Calculated properties

BiSn4TeSe2 (P2/m) was studied in r²SCAN+rVV10, where its shortest Sn–Se distance equals 2.99 Å, its shortest Bi–Sn distance equals 3.10 Å and its shortest Sn–Te distance equals 3.12 Å.
Zr6AlSn (P-6m2) was studied in r2SCAN, where its electronic density of states N(EF) with SO coupling equals 0.59 per eV per atom.